Simulation summary

Ba₂MgWO₆ (111) (Fm3̄m)/SnSe₂ (0001) (P3̄m1) / r2SCAN+rVV10 with HSE06 band edges / ΔE_v (Ba₂MgWO₆ relative to SnSe₂): 0.25 eV / ΔE_c (Ba₂MgWO₆ relative to SnSe₂): 3.27 eV
monoclinic SnZrCs₂Te₄ in P2/c, (101̄) face / r2SCAN+rVV10 / surface ionization energy: 3.57 eV
Bi (0001) (R3̄m)/NbRh₃ (100) (Pm3̄m) / r2SCAN+rVV10 / work per unit area to separate the interface into two free surfaces: 2.56 J m⁻² / minimum distance across the interface d_min: 2.62 Å / contact potential: -0.488 eV
monoclinic PtCeBr₆ in C2/m / r2SCAN+rVV10 / electron effective mass along c: 8.0 m0
N₀.₅₂Si₀.₄₈ glass (density 2.686 g/cm³) / r2SCAN+rVV10 (remark: a learned potential made the glass) / glass-limit thermal conductivity at 300 K from Cahill's formula: 1.5 W/m·K / Cahill minimum lattice thermal conductivity κ_min at high temperature: 2.1 W/m·K / longitudinal wave velocity: 9.46 km s⁻¹ / shear wave velocity: 5.63 km s⁻¹
orthorhombic C₇H₉N in Fdd2, under 1 GPa / DD-r2SCANH / theoretical min. direct gap: 6.990 eV
rhombohedral SnNb₂O₆ (tin niobate) in R3 / r²SCAN / electron band mass: 22.00 m0
rhombohedral FeNi in R3m / GGA-PBEsol / density of states N(E) averaged over approximately E_F ± 0.4 eV: 1.160 states/eV per atom / spin polarization around the Fermi energy: -30.11 % / highest spin moment of any atom: 2.483 Bohr magnetons [lab value: Fe0.5Ni0.5 (alloy, Fm-3m): ordered moment = 2.54 μB (single crystal, for Fe, 300 K, disordered, neutron scattering)]